Calculated properties

With r2SCAN, we obtain for Sr3Ca2Ge2N6 (C2/m) a net moment per formula unit of 0.00 μB.
Calculations on Hg8Cd15TcSe16S8 (P1, triclinic) with r²SCAN+rVV10 yield a net moment per formula unit of 0.00 μB.
Calculations on hexagonal elpasolite Cs2NaAlF6 with r2SCAN yield a net moment per formula unit of 0.00 μB.
Calculations on Hf4CoCu3 (Pmm2, orthorhombic) with r2SCAN yield a net moment per formula unit of 0.00 μB.
Calculations on Fe3Co4Mn3 (P3m1, trigonal) with PBEsol (remark: another spin order may be lower) yield a net moment per formula unit of 0.81 μB.
Calculations on K2Ni2Si2O7 (P-31m, trigonal) with r²SCAN+U yield a net moment per formula unit of 0.00 μB.
With r2SCAN, we obtain for CsTi2As2O (I4/mcm) (remark: the magnetic order is undecided) a net moment per formula unit of 0.29 μB.
Calculations on WIr2 (Pnma) with r2SCAN yield a net moment per formula unit of 0.00 μB.
With HSEsol, we obtain for BaCo3Cu2 (P6/mmm) (remark: another spin order may be lower) a net moment per formula unit of 4.75 μB.
Calculations on Ni2GaO4 (Pmma) with r2SCAN (remark: the magnetic order is undecided) yield a net moment per formula unit of 0.33 μB.
With r²SCAN+rVV10, we obtain for CsMgScSe2S (P21/m) a net moment per formula unit of 0.00 μB.
With r²SCAN0, we obtain for Cs3MnO4 (I-42m, tetragonal) a net moment per formula unit of 2.0 μB.
With rSCAN, we obtain for SbVSe4 (P-6m2, hexagonal) (remark: another spin order may be lower) a net moment per formula unit of 0.99 μB.
With PBE, we obtain for DyOI (P4/nmm, tetragonal) (remark: 4f moments left out) a net moment per formula unit of 0.00 μB.
With r2SCAN, we obtain for Li3Sc2Mg2B2 (P-6m2, hexagonal) a net moment per formula unit of 0.00 μB.
With HISS, we obtain for CrCuSi2Te6 (R3, rhombohedral) (remark: another spin order may be lower) a net moment per formula unit of 5.0 μB.
With r²SCAN+rVV10, we obtain for NaH2BS3O12 (P1, triclinic) a net moment per formula unit of 0.00 μB.
With PBE, we obtain for Ta13Sn3 (Fm-3, cubic) a net moment per formula unit of 0.00 μB.
With r²SCAN+U+rVV10, we obtain for delafossite LaCuO2 (R-3m) a net moment per formula unit of 0.00 μB.
Calculations on spinel CoCr2O4 (Fd-3m, cubic) with optB86b-vdW yield a net moment per formula unit of 0.00 μB.
With PBE+U, we obtain for Na11Li3Mn2O9 (P3, trigonal) (remark: another spin order may be lower) a net moment per formula unit of 10.0 μB.
With r²SCAN+U+rVV10, we obtain for Mn23V2O50 (C2/m, monoclinic) a net moment per formula unit of 71.00 μB.
Calculations on La2YIrO7 (Ama2, orthorhombic) with HSE06 (remark: another spin order may be lower) yield a net moment per formula unit of 2.00 μB.
Calculations on Mn3Si (Fm-3m, cubic) with PBE yield a net moment per formula unit of 1.01 μB.
Calculations on LuBiSe3 (R3m, rhombohedral) with vdW-DF3-opt2 yield a net moment per formula unit of 0.00 μB.
Calculations on FePSe (Pmn2_1, orthorhombic) with LDA (remark: other calculations of this phase find no net moment) yield a net moment per formula unit of 0.66 μB.
With r²SCAN+rVV10, we obtain for Ca2ZnBi2 (Pmc2_1, orthorhombic) a net moment per formula unit of 0.00 μB.
Calculations on Zn3In2O6 (R3m, rhombohedral) with r2SCAN yield a net moment per formula unit of 0.00 μB.
Calculations on CuZn3Ga2 (P4/mmm, tetragonal) with r2SCAN yield a net moment per formula unit of 0.00 μB.
With r²SCAN+rVV10, we obtain for Ga3SbTe2 (P3m1, trigonal) a net moment per formula unit of 0.00 μB.
With r²SCAN+rVV10, we obtain for FrTiPo2 (C2/c, monoclinic) a net moment per formula unit of 0.00 μB.
Calculations on Ca3Sn4Te7 (R3, rhombohedral) with r²SCAN+rVV10 yield a net moment per formula unit of 0.00 μB.